Computed values

formula, space group, method, result
tetragonal copper(II) selenide (CuSe), No. 129, r2SCAN+D3(BJ), unit-cell volume (Z = 2) 74.45 Å³; volume per atom 18.61 Å³
tetragonal ScHfNi, No. 129, r2SCAN-L, unit-cell volume 117.9 Å³; number of formula units Z 2
tetragonal HfCd3, No. 139, r2SCAN, unit-cell volume (Z = 2) 167.8 Å³; volume per atom 20.98 Å³
Gd2Zn2O5, C2/c, PBE+U, unit-cell volume 501.5 Å³; number of atoms in the cell 36; volume per atom 13.93 Å³
NaLiTi2Ir2Sn2, P-4m2, HSE06, unit-cell volume 127.2 Å³; number of formula units Z 1; volume per atom 15.90 Å³
trigonal InAl5P4As2, No. 156, MS0, unit-cell volume 266.2 Å³; number of formula units Z 1; volume per atom 22.19 Å³
orthorhombic HfTa2MoC4, No. 25, PET-OMAD-S (machine-learned potential), unit-cell volume (Z = 1) 88.33 Å³; volume per atom 11.04 Å³
rhombohedral BaSnO2, No. 160, SevenNet-0 (machine-learned potential), unit-cell volume (hexagonal axes) 262.7 Å³; number of atoms in the cell 12